DFT results

formula  symmetry  method  heat of formation [eV atom⁻¹]
Sr2Y2AgAuSe6  Amm2  HSE06  -1.68